According to r²SCAN+rVV10, GeSb4S7 in P-3m1, trigonal has an average volume per atom of 23.6 A^3/atom. According to DFT (r2SCAN), SrMoAsO6 in P312, trigonal has a N(E) within ~0.2 eV of EF of 0.292 states/eV per atom. According to DFT (r2SCAN), SrPd5Si3 in Cmcm, orthorhombic has a Vzz at the Sr nucleus of -0.92 ×10²¹ V/m², an EFG asymmetry (Sr) of 0.73, a Sr NQCC (absolute value) of 6.75 MHz and a highest pure quadrupole resonance frequency of strontium of 1.08 MHz. At the DFT (r2SCAN) level, W3Mo in Cmcm, orthorhombic (remark: metallic, and in good metals electrons carry most of the heat) shows an electronic thermal conductivity κe at 300 K estimated using the Wiedemann-Franz law of 130 W/(m K), a bulk-to-shear modulus ratio of 2.03, a longitudinal speed of sound of 5.49 km/s, a transverse sound velocity of 3.00 km/s, a Debye velocity of 3.34 km/s, a Debye temperature (ΘD) of 396 K and an amorphous limit of the lattice thermal conductivity of 1.0 W/(m K).